Simulation summary

We ran r2SCAN+rVV10 on Rb2Ag2NpS4 (C2/m) and found that its mean Bader charge on rubidium atoms is 0.81 e, its mean Bader charge on silver atoms is 0.31 e, its mean Bader charge on neptunium atoms is 2.01 e and its mean Bader charge on sulfur atoms is -1.06 e.